Simulation summary

compound	symmetry	theory	result
ZrAgAl	Cmcm	DFT (r2SCAN)	⟨V_Bader⟩(Zr) 16.3 Å³; ⟨V_Bader⟩(Ag) 21.4 Å³; ⟨V_Bader⟩(Al) 17.5 Å³
Cs2AgBi	Cmcm	r²SCAN+rVV10	⟨V_Bader⟩(Cs) 41.9 Å³; ⟨V_Bader⟩(Ag) 35.0 Å³; ⟨V_Bader⟩(Bi) 51.5 Å³
TaNbCo2Sn2	Pm	DFT (r2SCAN)	⟨V_Bader⟩(Ta) 15.9 Å³; ⟨V_Bader⟩(Nb) 15.5 Å³; ⟨V_Bader⟩(Co) 15.5 Å³; ⟨V_Bader⟩(Sn) 20.8 Å³
MgPd2In6	C2/m	DFT (r2SCAN)	⟨V_Bader⟩(Mg) 5.9 Å³; ⟨V_Bader⟩(Pd) 22.8 Å³; ⟨V_Bader⟩(In) 24.6 Å³
C18H14O2S2	P-1	r²SCAN+rVV10	⟨V_Bader⟩(C) 10.6 Å³; ⟨V_Bader⟩(H) 6.2 Å³; ⟨V_Bader⟩(O) 19.2 Å³; ⟨V_Bader⟩(S) 23.7 Å³
RhIrSi	F-43m	DFT (r2SCAN)	⟨V_Bader⟩(Rh) 16.3 Å³; ⟨V_Bader⟩(Ir) 20.0 Å³; ⟨V_Bader⟩(Si) 7.4 Å³
CsK2CdBr5	I4/mcm	r²SCAN+rVV10	⟨V_Bader⟩(Cs) 38.1 Å³; ⟨V_Bader⟩(K) 21.6 Å³; ⟨V_Bader⟩(Cd) 20.6 Å³; ⟨V_Bader⟩(Br) 41.0 Å³
ScPd2Cu	Fm-3m	DFT (r2SCAN)	⟨V_Bader⟩(Sc) 9.8 Å³; ⟨V_Bader⟩(Pd) 19.0 Å³; ⟨V_Bader⟩(Cu) 13.1 Å³